Calculated properties

| compound | symmetry | case | method | remark | result |
|---|---|---|---|---|---|
| monoclinic Al3Au2Ca2In | Cm | - | DFT-r2SCAN | - | ε′(633 nm) 0.15; imaginary part of the dielectric function at 633 nm 23 |
| Sr2Pd3Al9 | C2/c | - | DFT-r2SCAN | - | plasma energy ħω_p 3.08 eV; RMS Fermi velocity 6.04 ×10⁵ m/s; resistivity–mean free path product (ρλ) 32.9 ×10⁻¹⁶ Ω m²; lowest plasma frequency ω_p 2.04 eV; maximum plasma energy ħω_p 3.50 eV; product of bulk resistivity and mean free path (ρ_0λ) along the optimal axis 25.9 ×10⁻¹⁶ Ω m² |
| hexagonal Cd3Ru2Y | P6/mmm | - | DFT-HSE06 | - | V/N 20 A^3/atom |
| tetragonal Pt3Si | P4/mbm | - | DFT-r2SCAN | - | free-carrier plasma energy without interband screening 1.98 eV; minimum principal-axis bare plasma energy ħω_p,min 1.87 eV; lowest-energy plasmon 18.86 eV; solar absorptance α_s (opaque) 42 %; VLT (10 nm film) 19 %; hyperbolic bandwidth 0.00 eV |
| rhombohedral Br6CsIn2Y | R3 | - | r2SCAN+rVV10 | - | cesium 5p occupation number per atom 6.0; DOS-weighted average of E − E_VBM over occupied Cs 5p states -7.65 eV; yttrium 4d occupation number per atom 1.6; indium 5s occupation number per atom 1.9; DOS-weighted average of E − E_VBM over occupied In 5s states -2.28 eV; indium 5p occupation number per atom 0.8 |
| orthorhombic lithium metasilicate | Cmc21 | - | r2SCAN+rVV10 | - | elastic shear modulus 55 GPa; modulus of elasticity 137 GPa |
| Na5GaF8 | Cmmm | - | G0W0 with spin-orbit coupling | - | calculated band gap E_g 11.3 eV |
| Zr8C3N4 | C2/m | dilute Sb solute | DFT-r2SCAN | - | enthalpy of solution of Sb 4.42 eV; Sb solution enthalpy at saturation 6.10 eV; misfit volume of Sb 24.2 Å³ |
| monoclinic Pt3Rh3V2 | Pm | - | DFT-r2SCAN | - | volume magnetization μ_0M 0.005 T; degree of spin polarisation at the Fermi energy -16 % |
| tetragonal MnPt4 | I4/m | - | DFT-r2SCAN | - | net magnetization 0.0 Bohr magnetons per atom |
| rhombohedral magnesium hexafluorotitanate | R-3 | p-type carriers | HSE06+SOC | The holes are so heavy that they may hop rather than move in bands, which the calculation assumes | (S²σ/τ)_max at T = 300 K 25 ×10¹⁰ W/(m K² s); (S²σ/τ)_max at T = 600 K 30 ×10¹⁰ W/(m K² s); (S²σ/τ)_max at T = 900 K 30 ×10¹⁰ W/(m K² s) |
| Ca2MgNi4Al3 | P-4m2 | +0.8% uniaxial strain along [001] | SCAN | doubtful | DOS within ~0.2 eV of E_F 0.567 states/eV per atom |